Task: estimate the PET-OMat-S (machine-learned potential) result for YScZnIn (F-43m).
Answer: conventional cell volume 365.6 Å³, number of atoms in the cell 16 and volume per atom 22.85 Å³

Q: What does r2SCAN+D3(BJ) give for Zr4N4AtI3 (Fmm2, #42)?
A: The cell volume V (Z = 4) is 1179 Å³.